Computed values

[r2SCAN] Hf3TaAl2C2 [P3m1]: electrons per atom (filled shells, Hf 5d) = 3.0, band centre from the Fermi level (filled shells, Hf 5d) = -2.75 eV, electrons per atom (filled shells, Ta 5d) = 3.9, band centre from the Fermi level (filled shells, Ta 5d) = -3.01 eV, electrons per atom (filled shells, Al 3p) = 2.2, band centre from the Fermi level (filled shells, Al 3p) = -2.53 eV
[r2SCAN+rVV10 with independent particles and HSE06's gap, at long wavelengths] SiTeSe [C2/m]: long-wave birefringence by independent particles = 0.493, long-wave refractive index by independent particles = 2.54
[r2SCAN+rVV10] Ba2LaInS5 [Cmc2_1], T/K = 300: lattice thermal conductivity (a) = 2.4 W/(m K), lattice thermal conductivity (b) = 0.69 W/(m K), lattice thermal conductivity (c) = 0.97 W/(m K)
[PBEsol+DMFT at 600 K with a fixed double counting] CrRu2Rh2 [I4/mmm]: magnetic ions' share of the states at the poorer edge of the gap by DMFT, taken as 0 if there is no gap or a wide band sets it = 0.00 %
[PBEsol] Ca8Pd [Fm-3m]: shear modulus = 9 GPa, Young's modulus = 23 GPa
[r2SCAN] Yb3Sn5 [Cmcm]: permittivity at 633 nm (ε1) = -5.2, permittivity at 633 nm (ε2) = 29
[r2SCAN] CsK3Cd2Pb2 [Pm]: energy above hull = 12 meV/atom, cohesive energy = 1.64 eV/atom, density = 4.47 g/cm³, formation energy with spin-orbit coupling = -0.282 eV/atom
[r2SCAN+U] Sr4CaYCu4Co2O14 [C2/m]: field gradient Vzz (Ca) = -0.71 ×10²¹ V/m², field gradient's asymmetry (Ca) = 0.32, quadrupole coupling size (Ca) = 0.700 MHz, highest NQR line (Ca) = 0.148 MHz, field gradient Vzz (Y) = -4.42 ×10²¹ V/m², field gradient's asymmetry (Y) = 0.02